Pb$_7$Te$_6$I$_2$ (P1, triclinic) | PBEsol | unit cell volume: 537.9 Å³ | number of atoms in the cell: 15
ZrNbC$_2$ (R$\bar{3}$m, rhombohedral) | r²SCAN | unit cell volume (hexagonal axes, 12 atoms): 145.0 Å³ | volume per atom: 12.08 Å³
Mn$_2$HfWO$_8$ (Cmmm, orthorhombic) | MS-PBEl | unit cell volume (24 atoms): 280.4 Å³
RbLu(SeO$_4$)$_2$ (P$\bar{3}$m1, trigonal) | r²SCAN | unit cell volume: 218.8 Å³ | number of formula units Z: 1 | volume per atom: 18.23 Å³
CsAu4Sb2 (R-3m) | r2SCAN+rVV10 | unit cell volume (hexagonal axes, Z = 3): 552.1 Å³ | volume per atom: 26.29 Å³
Li$_3$Ca$_3$Zn$_5$Sn (Imm2, orthorhombic) | HSE06 | unit cell volume: 521.1 Å³ | number of formula units Z: 2
Cs$_5$Ba$_4$Ta$_4$O$_{16}$ (Cmmm, orthorhombic) | r2SCAN+rVV10 | unit cell volume: 1211 Å³ | number of formula units Z: 2
CaTi$_2$WO$_8$ (C2/m, monoclinic) | PBEsol | unit cell volume (24 atoms): 286.8 Å³
Sr3Mg5BeN6 (Cmc21) | r2SCAN+rVV10 | unit cell volume: 813.0 Å³ | number of formula units Z: 4
CuNiAl$_3$ (Cmcm, orthorhombic) | HSE06 | unit cell volume: 267.0 Å³ | number of formula units Z: 4
Sr$_2$ZrSnO$_6$ (P4/mmm, tetragonal) | PBEsol | unit cell volume: 136.7 Å³ | number of formula units Z: 1
Ca (P6/mmm, hexagonal) | r²SCAN | unit cell volume: 131.1 Å³ | number of atoms in the cell: 3
Zr6ON5 (C2/m) | r²SCAN | unit cell volume: 289.9 Å³ | number of formula units Z: 2 | volume per atom: 12.08 Å³
Cs2K3NaH4F2 (C2) | r²SCAN | unit cell volume: 561.1 Å³ | number of formula units Z: 2
CoMn$_2$NbO$_6$ (P1, triclinic) | r2SCAN+rVV10 | unit cell volume: 108.1 Å³ | number of formula units Z: 1 | volume per atom: 10.81 Å³
W$_3$Sb$_7$ (Im$\bar{3}$m, cubic) | PBEsol | unit cell volume (Z = 4): 873.2 Å³
Hf$_5$FeSb$_2$ (I4/mcm, tetragonal) | r²SCAN | unit cell volume: 656.0 Å³ | number of atoms in the cell: 32 | volume per atom: 20.50 Å³
Tl$_4$C$_2$SeS$_5$ (C2, monoclinic) | r²SCAN | unit cell volume (24 atoms): 626.2 Å³
Cu2O (Pn-3m) | LDA | unit cell volume: 74.28 Å³ | number of formula units Z: 2
lacunar spinel GaTi$_4$S$_8$ | PBE | unit cell volume (52 atoms): 1007 Å³
La$_2$C$_2$N$_4$IBr (Pm, monoclinic) | r²SCAN | unit cell volume (10 atoms): 179.4 Å³
NdScSb (I4/mmm, tetragonal) | r²SCAN | unit cell volume: 339.9 Å³ | number of formula units Z: 4 | volume per atom: 28.33 Å³
NaFe$_2$Pd$_3$ (P6/mmm, hexagonal) | r²SCAN | unit cell volume: 103.1 Å³ | number of formula units Z: 1
BaPbFeBiO$_6$ (F$\bar{4}$3m, cubic) | PBEsol | unit cell volume: 552.7 Å³ | number of atoms in the cell: 40
TaMo$_2$O$_8$ (P$\bar{3}$m1, trigonal) | rev-vdW-DF2 | unit cell volume (11 atoms): 174.2 Å³
Mg$_2$V$_3$O$_6$ (C2/m, monoclinic) | r2SCAN+rVV10 | unit cell volume: 214.9 Å³ | number of atoms in the cell: 22
NbWMo$_2$ (Fm$\bar{3}$m, cubic) | PBE | unit cell volume (Z = 4): 260.9 Å³
In$_4$Al$_3$P$_6$Sb (R3m, rhombohedral) | PET-OMat-S (machine-learned potential) | unit cell volume (hexagonal axes, 42 atoms): 1060 Å³
ScTe (R$\bar{3}$m, rhombohedral) | r2SCAN+rVV10 | unit cell volume (hexagonal axes, 18 atoms): 452.9 Å³ | volume per atom: 25.16 Å³
IrCoPtAl (P4mm, tetragonal) | PET-OMat-S (machine-learned potential) | unit cell volume: 54.93 Å³ | number of atoms in the cell: 4
FePb2 (Fmmm) | LDA | unit cell volume: 484.4 Å³ | number of formula units Z: 8 | volume per atom: 20.18 Å³
La$_2$Ni$_4$BiAs$_3$ (P$\bar{4}$m2, tetragonal) | r²SCAN | unit cell volume (Z = 1): 182.6 Å³